DFT results

AgCuZnGeTe4 [I-4, #82], (112) facet
functional: r2SCAN+rVV10
surface energy: 0.5 J/m2

ZnIr2Ge [Fm-3m]
functional: DFT (r2SCAN)
density of states within about 0.2 eV of the Fermi level: 0.386 states/eV per atom

ZnAt2 [I-42d, #122]
functional: DFT (PBEsol)
elastic constant C33: 20.00 GPa
elastic constant C44: 11.59 GPa
Poisson's ratio (Hill average): 0.237
longitudinal speed of sound in a polycrystal: 1.668 km/s
transverse speed of sound in a polycrystal: 0.979 km/s
elastic Debye temperature: 95.35 K

PdInSn [P42/mmc, #131]
functional: hybrid DFT (HSE06)
lowest optical phonon at the zone centre (negative if imaginary): 79.98 cm⁻¹